First-principles data

Task: estimate the r2SCAN+SOC result for SnGeS$_4$ [P2$_1$].
Answer: unit cell volume 328.6 Å³, number of atoms in the cell 12 and volume per atom 27.39 Å³

Task: estimate the HSE06 hybrid DFT result for PtCoNbSi$_2$ [I$\bar{4}$m2].
Answer: unit cell volume 138.0 Å³ and number of atoms in the cell 10

Task: estimate the r2SCAN meta-GGA result for Na₂CoN (sodium cobalt nitride) [P4/mmm].
Answer: unit cell volume (Z = 1) 82.80 Å³

Q: What does SG4 give for Ti4GaC2O [P-6m2]?
A: The unit cell volume (8 atoms) is 92.16 Å³.

Q: What does r2SCAN+rVV10 give for Ca$_4$S$_3$Cl$_2$ [C2/m]?
A: The cell volume is 457.6 Å³ and the number of formula units Z is 2.

Q: What does PET-OMAD-S (machine-learned potential) give for wurtzite ZnTe [P6$_3$mc]?
A: The volume of the unit cell (Z = 2) is 112.1 Å³.

Task: estimate the r2SCAN+rVV10 result for Sn$_2$ScCsO$_6$ [Immm].
Answer: conventional cell volume 656.8 Å³ and number of atoms in the cell 40

Q: What does r2SCAN meta-GGA give for Yb2SiO4(CO3) [P-1]?
A: The cell volume V (22 atoms) is 243.8 Å³.

Task: estimate the PET-OMAD-S (machine-learned potential) result for Pt$_2$BaAsSb [P2$_1$/m].
Answer: unit cell volume (10 atoms) 221.9 Å³

Q: What does GGA-PBEsol give for NbMo$_3$ [Cmcm]?
A: The volume of the unit cell (16 atoms) is 252.9 Å³.

Q: What does SevenNet-l3i5 (machine-learned potential) give for CuNb$_5$ [P4/mmm]?
A: The cell volume (Z = 1) is 104.1 Å³.

Task: estimate the r2SCAN meta-GGA result for AlSi$_2$S [P$\bar{3}$m1].
Answer: unit cell volume 172.9 Å³ and number of atoms in the cell 8

Task: estimate the r2SCAN meta-GGA result for Cu₂SnSTeSe [P2₁, monoclinic].
Answer: cell volume V (12 atoms) 286.1 Å³

Task: estimate the GFN1-xTB (tight binding) result for Ti$_4$ZrN$_5$ [R$\bar{3}$m].
Answer: conventional cell volume (hexagonal axes) 280.1 Å³ and number of formula units Z 3

Q: What does r2SCAN+rVV10 give for Co$_2$Ge$_3$Te$_3$ [R$\bar{3}$]?
A: The volume of the unit cell (hexagonal axes, Z = 6) is 984.5 Å³.

Q: What does GGA-PBEsol give for B1 ZrN?
A: The unit cell volume (Z = 4) is 94.33 Å³ and the volume per atom is 11.79 Å³.